Computed values

With r2SCAN+rVV10, we obtain for the yttrium bismuth telluride Y₄BiTe₃ (space group Cmmm) an imaginary part of the interband dielectric function at 0.5 eV of 11, an imaginary part of the interband dielectric function at 0.75 eV of 3.1, an imaginary part of the interband dielectric function at 1 eV of 2.0, an imaginary part of the interband dielectric function at 1.25 eV of 1.7, an imaginary part of the interband dielectric function at 1.5 eV of 1.9 and an imaginary part of the interband dielectric function at 2 eV of 3.5.
With r²SCAN, we obtain for the calcium nickel rhodium phosphide CaNiRhP₂ (space group I4/mmm) an imaginary part of the interband dielectric function at 0.5 eV of 49, an imaginary part of the interband dielectric function at 0.75 eV of 40, an imaginary part of the interband dielectric function at 1 eV of 30, an imaginary part of the interband dielectric function at 1.25 eV of 26, an imaginary part of the interband dielectric function at 1.5 eV of 24 and an imaginary part of the interband dielectric function at 2 eV of 17.
With r²SCAN, we obtain for Y2Au3Si (space group Pmm2) an imaginary part of the interband dielectric function at 3 eV of 8.6 and an imaginary part of the interband dielectric function at 5 eV of 8.0.
Calculations on the Sc-Pd-Ga-Al compound Sc₄PdGa₂Al (space group R3̄m) with r²SCAN yield an imaginary part of the interband dielectric function at 0.5 eV of 41, an imaginary part of the interband dielectric function at 0.75 eV of 28, an imaginary part of the interband dielectric function at 1 eV of 28, an imaginary part of the interband dielectric function at 1.25 eV of 23, an imaginary part of the interband dielectric function at 1.5 eV of 23 and an imaginary part of the interband dielectric function at 2 eV of 18.
Calculations on the Zr-Ir-Zn compound ZrIrZn (space group Cmcm) with r²SCAN yield an imaginary part of the interband dielectric function at 3 eV of 14 and an imaginary part of the interband dielectric function at 5 eV of 10.
With r²SCAN, we obtain for La2Cu3AgAs4 (space group P-4m2) an imaginary part of the interband dielectric function at 0.5 eV of 23, an imaginary part of the interband dielectric function at 0.75 eV of 13, an imaginary part of the interband dielectric function at 1 eV of 14, an imaginary part of the interband dielectric function at 1.25 eV of 14, an imaginary part of the interband dielectric function at 1.5 eV of 15 and an imaginary part of the interband dielectric function at 2 eV of 21.
With r²SCAN, we obtain for the Ca-Sc-Au compound CaSc₂Au₃ (space group P4/mmm) an imaginary part of the interband dielectric function at 0.5 eV of 57, an imaginary part of the interband dielectric function at 0.75 eV of 43, an imaginary part of the interband dielectric function at 1 eV of 17, an imaginary part of the interband dielectric function at 1.25 eV of 9.8, an imaginary part of the interband dielectric function at 1.5 eV of 9.3 and an imaginary part of the interband dielectric function at 2 eV of 5.5.
Calculations on Li4AuTl3 (space group P4/mmm) with r²SCAN yield an imaginary part of the interband dielectric function at 3 eV of 3.0 and an imaginary part of the interband dielectric function at 5 eV of 3.1.